Computed values

Crystal & Symmetry & Theory & Result \\
\hline
NiFe$_5$ & No. 187 & PET-OMat-S (machine-learned potential) & conventional cell volume 62.54 Å³; number of formula units Z 1; volume per atom 10.42 Å³ \\
ScY$_6$BN$_8$ & No. 10 & PET-OMAD-S (machine-learned potential) & conventional cell volume 207.5 Å³; number of formula units Z 1; volume per atom 12.97 Å³ \\
zinc-blende ZnSe & - & Stillinger-Weber (force field) & conventional cell volume (8 atoms) 182.2 Å³ \\
Ga$_8$Ag$_{16}$B$_8$TeSe$_{31}$ & No. 1 & HSE & conventional cell volume (64 atoms) 1423 Å³ \\
SrGe$_4$O$_9$ & No. 5 & r²SCAN & conventional cell volume 351.1 Å³; number of atoms in the cell 28 \\
GaAlS2Se & Cmc21 & HSE06+D3 & conventional cell volume (Z = 4) 424.8 Å³ \\
Ir3NiSi2 & P-4m2 & SCAN+rVV10 & conventional cell volume 82.56 Å³; number of formula units Z 1 \\
ZrCu$_2$S$_3$ & No. 164 & r²SCAN & conventional cell volume 222.6 Å³; number of formula units Z 2 \\
Cd$_3$Be$_2$SSe$_4$ & No. 44 & GGA-PBEsol & conventional cell volume (20 atoms) 449.4 Å³; volume per atom 22.47 Å³ \\
scotlandite (PbSO$_3$) & - & GGA-PBEsol & conventional cell volume 144.5 Å³; number of atoms in the cell 10 \\
Be4P6N12S & I-43m & r²SCAN & conventional cell volume (Z = 2) 475.2 Å³ \\
W2S5O & I4/mmm & SOGGA & conventional cell volume 360.0 Å³; number of atoms in the cell 16 \\